DFT results

Crystal  Symmetry  Method  Remark  Result
tetragonal As1 Au1 Cu2 S4  P-42m  WC  -  cell volume V (8 atoms) 157.2 Å³
rhombohedral ordered Mg0.5Cd0.5S  R3m  PBEsol  -  volume of the conventional unit cell (hexagonal axes) 567.1 Å³; number of atoms in the cell 24; volume per atom 23.63 Å³
tetragonal Al2 Nb3  P4/mbm  r2SCAN  -  unit cell volume 171.1 Å³; number of formula units Z 2
orthorhombic Co1 Cs1 O3 Yb1  Cmcm  r2SCAN+U  -  cell volume (Z = 4) 424.6 Å³
CdI2-type VCl2  P-3m1  rVV10  not the ground state  cell volume V (3 atoms) 64.99 Å³; volume per atom 21.66 Å³
triclinic C4H10N4O2  P-1  r2SCAN+rVV10  -  unit cell volume (Z = 2) 321.9 Å³; volume per atom 8.047 Å³
tetragonal Cl4 Cs2 Rb1 Tl1  I4/mmm  r2SCAN+D3(BJ)-ATM  -  unit-cell volume 613.0 Å³; number of formula units Z 2; volume per atom 38.31 Å³
RbK3(SeO3)2  P-3  r2SCAN+rVV10  -  cell volume 232.1 Å³; number of formula units Z 1
Li2Co3SbO8  R-3m  PBE  -  unit-cell volume (hexagonal axes, 42 atoms) 422.8 Å³
rhombohedral Hf2 N1 Sn1  R3m  r2SCAN  -  volume of the conventional unit cell (hexagonal axes) 199.3 Å³; number of atoms in the cell 12
rhombohedral Al3 Hf2 Ir1  R-3m  LDA  -  cell volume V (hexagonal axes) 289.5 Å³; number of atoms in the cell 18; volume per atom 16.08 Å³
AlB2-type MgB2  P6/mmm  r2SCAN  -  unit-cell volume 28.65 Å³; number of formula units Z 1
trigonal Al72 As1 N23 O72  P3m1  r2SCAN  -  unit cell volume (168 atoms) 1539 Å³
tetragonal Br1 N1 Th1  P4/nmm  r2SCAN+rVV10  -  unit cell volume 127.1 Å³; number of formula units Z 2; volume per atom 21.18 Å³
cubic Ba2 Ir1 Pt1 S6  Fm-3m  LAK  -  unit cell volume (40 atoms) 923.3 Å³
tetragonal Cd2 Te3 Zn1  I-4m2  Stillinger-Weber (force field)  -  unit cell volume 383.9 Å³; number of formula units Z 2